CdZn₂Te₃ (space group Cc) by r²SCAN + SOC -> thermopower S (undoped, T = 900 K) -463 μV K⁻¹
BaRuIrP₂ (space group I4̄m2) by r2SCAN -> Ba-site Vzz -10.2 ×10²¹ V/m², EFG asymmetry (Ba) 0.00, absolute value of eQV_zz/h at the barium nucleus 58.2 MHz, highest ν_NQR(Ba) 29.1 MHz, EFG asymmetry (Ru) 0.00
Pr₃WO₆Cl₃ (space group P6₃/m) by r2SCAN -> mean Bader atomic volume of praseodymium 16.7 Å^3, mean Bader atomic volume of tungsten 9.0 Å^3, mean Bader atomic volume of oxygen 12.1 Å^3, mean Bader atomic volume of chlorine 24.5 Å^3
CsEuBi (space group P4/nmm) by r²SCAN+rVV10 -> absolute value of eQV_zz/h at the europium nucleus 125 MHz, highest ν_NQR(Eu) 37.4 MHz, Bi-site Vzz 11.2 ×10²¹ V/m², EFG asymmetry (Bi) 0.00, absolute value of eQV_zz/h at the bismuth nucleus 114 MHz, highest ν_NQR(Bi) 19.1 MHz
Sc4Zn2Al5 (space group P2/m) by r2SCAN -> color coordinate L* 77, CIELAB a* (+ red, − green) 2, b* coordinate in CIELAB colour space -1, chroma in the CIE L*a*b* colour space 2
MgSiN₂ (magnesium silicon nitride) (space group Cm) by LDA (remark: doubtful: it includes the strain energy of another functional's geometry) -> formation energy per atom -1.4 eV atom⁻¹
Cd4SeSPo2 (space group Aem2) by PBEsol -> calculated band gap Eg 0.0 eV
Ag₂CdGeTe₄ (space group I4̄) by r2SCAN -> formation energy per atom -0.2 eV atom⁻¹
LaYO₂(O₂) (space group Cm), p-type transport by HSE06 + SOC -> absolute Seebeck coefficient S(T = 900 K) at doping level N = 1e+18 cm⁻³ 854 μV K⁻¹, absolute Seebeck coefficient S(T = 900 K) at doping level N = 1e+19 cm⁻³ 656 μV K⁻¹, absolute Seebeck coefficient S(T = 900 K) at doping level N = 1e+20 cm⁻³ 458 μV K⁻¹, absolute Seebeck coefficient S(T = 900 K) at doping level N = 1e+21 cm⁻³ 261 μV K⁻¹
CsBe2PuF8 (space group C2) by r²SCAN+U -> closest Be–F contact distance 1.48 angstrom, closest Pu–F contact distance 2.31 angstrom, closest Cs–F contact distance 3.06 angstrom
Hg₀.₈₆₇Ge₀.₁₃₃Te (space group F4̄3m), disordered solid solution by r²SCAN+rVV10 (remark: The cell didn't keep the structure that is given, since its atoms lie 0.42 Å (rms) from their sites and it was strained by 5%, so its values are those of a distorted form) -> formation energy per atom -0.1 eV atom⁻¹
Ca₃Ga₂Sn₂SiO₁₂ (space group I4₁/acd) by r2SCAN -> gravimetric heat capacity at constant volume (298 K) 0.513 J/g·K
Cu₂HgSiS₄ (space group I4̄2m) by r2SCAN -> formation energy per atom -0.5 eV atom⁻¹
Ti6C5 (space group C2/m) by r2SCAN -> bulk modulus K 215 GPa
CaAuSn (space group Pnma) by r2SCAN -> intensity reflection coefficient at 450 nm 54 %, intensity reflection coefficient at 550 nm 49 %, intensity reflection coefficient at 633 nm 47 %, intensity reflection coefficient at 650 nm 47 %
CuInGa₅ (space group P4/mmm) by r2SCAN -> Cu-site Vzz -0.12 ×10²¹ V/m², EFG asymmetry (Cu) 0.00, absolute value of eQV_zz/h at the copper nucleus 0.631 MHz, highest ν_NQR(Cu) 0.316 MHz, In-site Vzz 6.80 ×10²¹ V/m², EFG asymmetry (In) 0.00
Ba₂AgGa (space group R3m) by r²SCAN+rVV10 -> V/N 40 Å^3/atom
Mn₃Si (trimanganese silicide) (space group Pm3̄n), with the lattice vectors of Mo₃Si by PET-OMat-S (machine-learned potential) -> lowest zone-center optical phonon frequency (negative if imaginary) 48.62 cm⁻¹
ScSeF (space group C2/m), with the lattice vectors of InSeF by rVV10 -> lowest zone-center optical phonon frequency (negative if imaginary) 65.46 cm⁻¹
Na₂BaBe₂F₈ (space group R3̄m) by HSE06 -> V/N 13 Å^3/atom
Co2Si (space group P-62m) by LDA -> mean density of states in a window of roughly ±0.2 eV centred on EF 1.057 states/eV per atom, spin polarisation in the vicinity of the Fermi level -46.70 %, largest atomic spin magnetic moment 0.958 μB
UP₂O₇ (space group P1) by r²SCAN+U -> calculated band gap Eg 1.9 eV
BaBi₂O₄ (space group C2/m), K on the Ba site (K_Ba), growth conditions most conducive to defect formation by r²SCAN+rVV10 with HSE06 band edges (remark: further charges may be stable) -> E_f(q = +1, EF = E_VBM) 2.13 eV, E_f(q = 0, EF = E_VBM) 1.54 eV, E_f(q = -1, EF = E_VBM) 2.28 eV
Np₂Rh₂Sn (space group P4/mbm), +2% uniaxial strain parallel to [001] by r2SCAN -> calculated band gap Eg 0.0 eV